| Formula | Space group | Case | Theory | Result |
|---|---|---|---|---|
| Ge5Si10C | P3m1 | +1% biaxial strain in the (0001) plane | r2SCAN | strain along the (0001) plane normal -0.272 % |
| Ni$_{2.667}$Zn$_{0.333}$V$_{2}$O$_{8}$ | Cmce, no. 64 | randomly substituted solid solution | r²SCAN+U | mixing energy per atom (ΔE$_{mix}$) 0.2 meV atom⁻¹; regular-solution interaction parameter 0.008 eV per shared site; density 4.86 g/cm3; volume expansion relative to Vegard's rule 0.0 % |
| TaMo3 | Immm | +1.5% shear strain between [010] and [001] | EAM (force field) | strain-induced change in total energy 1.265 meV atom⁻¹; shear stress component 1.674 GPa |
| CsRbSnSe$_{3}$ | C2/m, no. 12 | - | r²SCAN+rVV10 | electron band mass 1.20 mₑ |
| Cu$_{4}$FeGe$_{2}$S$_{7}$ | C2, no. 5 | - | r2SCAN | maximum phonon wavenumber 399 cm⁻¹; highest zone-centre LO frequency 394 cm⁻¹; phonon band center 212 cm⁻¹; first-moment Debye temperature 406 K; maximum phonon gap 61 cm⁻¹; ZPE 39.4 meV atom⁻¹ |
| V$_{6}$CrOs$_{5}$ | Immm, no. 71 | - | r2SCAN | formation energy per atom -0.32 eV per atom |
| Rh3CuGa4 | I4/mmm | - | r2SCAN | plasma energy ħω_p 3.97 eV; root-mean-square Fermi velocity 5.33 ×10⁵ m/s; resistivity–mean free path product (ρλ) 19.1 ×10⁻¹⁶ Ω m²; ω$_{p}$,min 3.44 eV; maximum plasma energy ħω_p 4.22 eV; product of resistivity and electron mean free path along the most favourable axis 17.0 ×10⁻¹⁶ Ω m² |
| Ag2InGaSe2Te2 | C2 | +2% biaxial strain in the (001) plane | r²SCAN+rVV10 | strain-induced change in total energy 5.342 meV atom⁻¹; average in-plane stress (tensile positive) 1.486 GPa |